Simulation summary

When Ba3GdInS6 (R-3c) (at 300 K) is calculated with r2SCAN+rVV10, the frequency below which heat is carried (50%) is 34 cm-1 and the frequency below which heat is carried (90%) is 116 cm-1.
When Be2SnGeAs4 (I-4) (at 300 K) is calculated with r2SCAN, the frequency below which heat is carried (50%) is 52 cm-1 and the frequency below which heat is carried (90%) is 124 cm-1.